Pt$_{2}$InGa (P-6m2, hexagonal) | DFT (r2SCAN) | total spin moment: 0.00 μB per formula unit
TiMo$_{2}$C$_{3}$ (P-3m1, trigonal) | DFT (r2SCAN) | magnetic moment per formula unit: 0.00 μB
Mg$_{2}$Zr$_{2}$S$_{5}$ (P-3m1, trigonal) | DFT (r2SCAN) | net moment: 0.00 μB per formula unit
La$_{2}$Th$_{2}$O$_{7}$ (Fd-3m, cubic) | r²SCAN+rVV10 | magnetic moment per formula unit: 0.00 μB
In$_{3}$BrCl$_{3}$ (Pm-3m, cubic) | r²SCAN+rVV10 | net moment: 0.00 μB/formula unit
Ti5NbFe6 (Immm) | DFT (r2SCAN) | total spin moment: 3.55 μB/formula unit
Ta$_{6}$InGa (Pm-3, cubic) | DFT (r2SCAN) | magnetic moment: 0.00 μB/formula unit
PtTiSi (F-43m) | WC | total magnetic moment: 0.18 μB per formula unit
Na4GeO4 (P-421c) | DFT (r2SCAN) | total spin moment: 0.00 μB/formula unit
InMo$_{3}$S$_{3}$ (P6$_{3}$/m, hexagonal) | DFT (r2SCAN) | total spin moment: 0.00 μB per formula unit
Sr2ZrReO6 (Pmc21) | DFT (r2SCAN) | net moment: 0.00 μB/formula unit
AlZrMoS$_{5}$ (P3, trigonal) | r²SCAN+rVV10 | total magnetic moment: 0.00 μB/formula unit
LaCu$_{16}$Zn$_{8}$Ge$_{7}$S$_{31}$Cl (Cm, monoclinic) | B3LYP | magnetic moment: 0.00 μB/formula unit
TmOI (P4/nmm, tetragonal) | r²SCAN+D4 (remark: 4f moments left out) | magnetic moment: 0.00 μB/formula unit
CoCu$_{2}$ (P-3m1, trigonal) | DFT (r2SCAN) | total spin moment: 1.76 μB/formula unit
CeNiGe$_{2}$ (Cmcm, orthorhombic) | DFT (r2SCAN) | net moment: 0.00 μB per formula unit
Sr$_{2}$CdAs$_{2}$ (Cmc2$_{1}$, orthorhombic) | DFT (r2SCAN) | total magnetic moment: 0.00 μB per formula unit
Li$_{3}$Bi (Pm-3n, cubic) | DFT-PBE | total magnetic moment: 0.00 μB per formula unit
Fe$_{2}$BS (P6$_{3}$/mmc, hexagonal) | DFT (r2SCAN) | net moment: 0.00 μB per formula unit
TiTa$_{2}$CN$_{2}$ (P-6m2, hexagonal) | DFT (LDA) | net moment: 0.00 μB per formula unit
C5H9N2O8Yb (C2221) | r²SCAN+rVV10 | magnetic moment: 1.0 μB per formula unit
Li$_{6}$Co$_{7}$Al$_{16}$ (Fm-3m, cubic) | DFT (r2SCAN) | total magnetic moment: 0.00 μB/formula unit
Cu$_{5}$WPS$_{8}$ (P-4m2, tetragonal) | DFT (r2SCAN) | total spin moment: 0.00 μB/formula unit
Li$_{4}$Sc$_{3}$NpSe$_{8}$ (R-3m, rhombohedral) | DFT (r2SCAN) | total spin moment per formula unit: 0.00 μB
KLaGeS$_{4}$ (P2$_{1}$, monoclinic) | r²SCAN+rVV10 | net moment per formula unit: 0.00 μB
SrCu$_{3}$Hf$_{4}$O$_{12}$ (Im-3, cubic) | r²SCAN+U | net magnetic moment per formula unit: 0.00 μB
Hf$_{4}$CoPd (P4/mmm, tetragonal) | rev-vdW-DF2 | magnetic moment: 0.34 μB per formula unit
NiPdH (P4/mmm, tetragonal) | DFT (r2SCAN) | net magnetic moment: 0.71 μB/formula unit
Ba3SrGa2Sb2O12 (Pn-3m) | DFT (r2SCAN) | total spin moment: 0.00 μB/formula unit
Y$_{5}$Pb$_{3}$ (P6$_{3}$/mcm, hexagonal) | vdW-DF-cx | total spin moment: 0.00 μB per formula unit
NaMoO(P$_{2}$O$_{7}$) (P2$_{1}$2$_{1}$2$_{1}$, orthorhombic) | r²SCAN+U | net magnetic moment per formula unit: 0.00 μB
K$_{4}$ZrTe$_{3}$Se (Pnma, orthorhombic) | DFT (r2SCAN) | net moment: 0.00 μB/formula unit